DFT results

Within r²SCAN, Ti6MnGa2 (P-62m) is found to have a size of the Ga NMR quadrupolar coupling C_Q of 42.2 MHz and a highest Ga NQR frequency of 21.1 MHz.
Within r²SCAN, Li4Al3Ge3O12Br sodalite is found to have a size of the Al NMR quadrupolar coupling C_Q of 0.255 MHz, a highest Al NQR frequency of 0.077 MHz, an electric field gradient V_zz at Ge of 0.67 ×10²¹ V/m², a Ge-site field-gradient asymmetry parameter of 0.00, a size of the Ge NMR quadrupolar coupling C_Q of 3.18 MHz and a highest Ge NQR frequency of 0.530 MHz.
Within r²SCAN+rVV10, CsLiReCl6 (P312) is found to have a size of the Li NMR quadrupolar coupling C_Q of 0.012 MHz, a highest Li NQR frequency of 0.006 MHz, an electric field gradient V_zz at Re of -0.061 ×10²¹ V/m², a Re-site field-gradient asymmetry parameter of 0.26, a size of the Re NMR quadrupolar coupling C_Q of 2.85 MHz and a highest Re NQR frequency of 0.845 MHz.
Within r²SCAN+rVV10, C8H16CuIN2 (C2221) is found to have a size of the Cu NMR quadrupolar coupling C_Q of 64.2 MHz, a highest Cu NQR frequency of 32.1 MHz, an electric field gradient V_zz at I of 28.0 ×10²¹ V/m², an I-site field-gradient asymmetry parameter of 0.03, a size of the I NMR quadrupolar coupling C_Q of 465 MHz and a highest I NQR frequency of 140 MHz.